DFT results

With r2SCAN+D3(BJ)-ATM+SOC, we obtain for Au4Rb5CsI2 (C2, #5) a unit cell volume (24 atoms) of 1076 Å³.
Calculations on zinc-blende beryllium selenide with GFN1-xTB (tight binding) yield a cell volume (Z = 4) of 136.1 Å³.
Calculations on Pb3CaSe4 (Cmmm, #65) with HSEsol yield a volume of the unit cell of 444.2 Å³ and a number of formula units Z of 2.
With r²SCAN, we obtain for Y3Zn7Ga4 (C2/m) a unit cell volume (28 atoms) of 495.6 Å³.
With r²SCAN, we obtain for La4IrAu2 (C2/m) a unit-cell volume of 428.0 Å³, a number of formula units Z of 2 and a volume per atom of 30.57 Å³.
Calculations on Cu3AlS4 (I-42m) with r²SCAN yield a cell volume V of 286.0 Å³ and a number of formula units Z of 2.
Calculations on MoTi2N3 (P-3m1, #164) with SCAN yield a volume of the unit cell (Z = 1) of 57.90 Å³.
With PET-MAD-S 1.6 (machine-learned potential), we obtain for HfZr (P-6m2) a conventional cell volume of 46.07 Å³, a number of atoms in the cell of 2 and a volume per atom of 23.04 Å³.